DFT results

Hf₅Hg₃N₃ (R3m); r²SCAN; shear modulus 71 GPa; Young's modulus 185 GPa
TiRuAl₂ (F4̄3m), +1.5% biaxial strain parallel to (111); GW (G₀W₀@HSE06); theoretical band gap 0.45 eV
monolayer WSSe (Se side down) on Ag(111); r2SCAN+rVV10; unrelaxed work of separation 0.607 J/m²; spacing 2.89 Å; work function of the contact 4.62 eV; change of vacuum level on adding the sheet 0.117 eV
Pm-3m HoTl(110) on F-43m ZrCoBi(110); r2SCAN+rVV10; shortest distance across 2.57 Å; interface dipole -0.01 eV
Tl₄SnSe₄ (P2₁/c); r2SCAN+rVV10; field gradient Vzz (Sn) -1.36 ×10²¹ V/m²; field gradient's asymmetry (Sn) 0.83
LaAs₂ (lanthanum diarsenide) (P2₁/c), (001) surface plane, slab thickness = 5.1 Å; DFT-LDA (remark: doubtful); work function 3.52 eV
BaCe(PO₄)₂ (barium cerium(IV) phosphate) (C2); r²SCAN; mean Bader basin volume (Ba) 24.6 Å³; mean Bader basin volume (Ce) 15.3 Å³; mean Bader basin volume (P) 2.8 Å³; mean Bader basin volume (O) 15.6 Å³
Sr2Ir4Ga3Sn (P-4m2); r²SCAN; width of hyperbolic range 0.00 eV; mean interband ε2 from 800 to 2500 nm 29